formula & space group & theory & remark & result \\
\hline
CaCl2-type RuO$_2$ & - & r2SCAN+rVV10 & - & cell volume 62.37 Å³; number of atoms in the cell 6 \\
21H-SiC & - & DFT-PBEsol & - & cell volume 434.1 Å³; number of formula units Z 21 \\
Na$_2$LaBiTe$_4$ & P2/m, #10 & PET-MAD-S 1.6 (machine-learned potential) & - & cell volume (8 atoms) 269.7 Å³ \\
HgCd$_3$Te$_4$ & I$\bar{4}$2m, #121 & DFT-PBEsol & - & cell volume (16 atoms) 547.7 Å³ \\
Mg$_2$LaInSi & I4mm, #107 & DFT-PBEsol & - & cell volume (Z = 2) 233.2 Å³ \\
Fe8Pd3Pt2Ni3 & Amm2 & DFT-PBEsol & - & cell volume 397.3 Å³; number of atoms in the cell 32; volume per atom 12.42 Å³ \\
Hf$_2$Ni$_8$AsP$_3$ & Amm2, #38 & DFT-r2SCAN & - & cell volume 340.9 Å³; number of formula units Z 2; volume per atom 12.18 Å³ \\
CrIrCoSn & F$\bar{4}$3m, #216 & SOGGA & - & cell volume 226.1 Å³; number of formula units Z 4; volume per atom 14.13 Å³ \\
Mn$_3$Co & P4/mmm, #123 & DFT-PBEsol & doubtful & cell volume (Z = 1) 44.05 Å³ \\
KSmF$_4$ & Pnma, #62 & r2SCAN0 & - & cell volume 345.6 Å³; number of atoms in the cell 24 \\
BaYbInF$_7$ & P2/c, #13 & DFT-r2SCAN & - & cell volume (Z = 4) 589.6 Å³; volume per atom 14.74 Å³ \\
RbKPb$_2$Sb$_2$ & P3m1, #156 & r2SCAN+rVV10 & - & cell volume 230.8 Å³; number of formula units Z 1 \\
ScNiCuZn & F$\bar{4}$3m, #216 & BEEF-vdW & - & cell volume (16 atoms) 233.9 Å³; volume per atom 14.62 Å³ \\
CdPt$_2$Si$_2$ & C2/m, #12 & r2SCAN+rVV10 & - & cell volume 167.6 Å³; number of formula units Z 2; volume per atom 16.76 Å³ \\
cubic Nb$_3$Sn & - & DFT-r2SCAN & - & cell volume (8 atoms) 149.3 Å³; volume per atom 18.66 Å³ \\
MgRu$_2$CoC & P4/mmm, #123 & DFT-HSE06 & - & cell volume 59.81 Å³; number of formula units Z 1 \\
Sr2Cu2HfS5 & C2/m & DFT-r2SCAN & - & cell volume 412.4 Å³; number of atoms in the cell 20 \\
AgCu$_5$ & P4/mmm, #123 & DFT-HSE06 & - & cell volume 78.04 Å³; number of formula units Z 1; volume per atom 13.01 Å³ \\
Ga$_{2}$Pd$_{2}$Ce & P4/nmm & MACE-MPA-0 (machine-learned potential) & - & cell volume 194.6 Å³; number of formula units Z 2 \\
LaYMo2N6 & Pc & DFT-r2SCAN & - & cell volume (20 atoms) 254.0 Å³ \\
MoMnCo2P2 & Pmn21 & SevenNet-l3i5 (machine-learned potential) & - & cell volume 140.4 Å³; number of formula units Z 2; volume per atom 11.70 Å³ \\
ScHfP$_2$ & I4$_1$/amd, #141 & PET-OMAD-S (machine-learned potential) & - & cell volume 281.8 Å³; number of formula units Z 4; volume per atom 17.61 Å³ \\
Cs3Pm2BiS6 & C2/m & r2SCAN+rVV10 & - & cell volume (Z = 2) 727.2 Å³; volume per atom 30.30 Å³ \\
Ti3N4 & R-3m & DFT-r2SCAN & - & cell volume (hexagonal axes, 21 atoms) 208.0 Å³ \\
Ba$_2$Mg$_3$Al & R$\bar{3}$m, #166 & SevenNet-0 (machine-learned potential) & - & cell volume (hexagonal axes) 559.4 Å³; number of atoms in the cell 18 \\
Sr$_4$Ca$_4$MgAg$_3$ & P1, #1 & DFT-r2SCAN & - & cell volume 441.6 Å³; number of formula units Z 1 \\
Nb$_2$GaSb$_3$ & P$\bar{4}$m2, #115 & DFT-r2SCAN & - & cell volume (Z = 1) 122.7 Å³; volume per atom 20.45 Å³ \\
Zn3As2 & P42/nmc & optB88-vdW & - & cell volume (Z = 8) 846.0 Å³ \\
Y2Co2In & C2/c & MACE-MPA-0 (machine-learned potential) & - & cell volume (20 atoms) 403.0 Å³ \\
TiZn$_5$ & Cmmm, #65 & DFT-HSE06 & - & cell volume (12 atoms) 179.7 Å³ \\
MgZnC & F-43m & PET-OMat-S (machine-learned potential) & - & cell volume 147.9 Å³; number of atoms in the cell 12 \\
Sc$_2$GeCl$_2$ & R$\bar{3}$m, #166 & r2SCAN+D3(BJ) & - & cell volume (hexagonal axes) 334.1 Å³; number of atoms in the cell 15 \\